Calculations on UBrF2 (Cmcm) with r2SCAN+U yield a field gradient Vzz (Br) of 13.8 ×10²¹ V/m², a field gradient's asymmetry (Br) of 0.92, a quadrupole coupling size (Br) of 103 MHz, a highest NQR line (Br) of 58.3 MHz, a field gradient Vzz (F) of -3.57 ×10²¹ V/m² and a field gradient's asymmetry (F) of 0.17. With r2SCAN meta-GGA, we obtain for Fr2Sn(NH2)6 (P-3) an energy of formation of -0.34 eV per atom. Calculations on SrMoAsO6 (P312) with r2SCAN+U yield a mean Bader basin volume (Sr) of 17.8 Å³, a mean Bader basin volume (Mo) of 9.6 Å³, a mean Bader basin volume (As) of 5.9 Å³ and a mean Bader basin volume (O) of 14.5 Å³. With r2SCAN meta-GGA, we obtain for BiSnO2F (P21/m) an isochoric specific heat at 298 K of 0.284 J/(g K). With r2SCAN+U, we obtain for manganic fluoride (P42/mnm) a distance to the next valence band of its spin of 1.36 eV. Calculations on P63/mmc V2AlC(0001) on P-3m1 ThCu2P2(0001) with r2SCAN+rVV10 (remark: this method failed a lab check: work of separation) yield a work of separation of 3.08 J/m². With r2SCAN meta-GGA, we obtain for Ba3ScAl2O8 (C2/m) a net moment of 0.07 μB per atom. Calculations on C5H4O3 (P21/c) with r2SCAN+rVV10 yield a distance to the next valence band of 0.00 eV.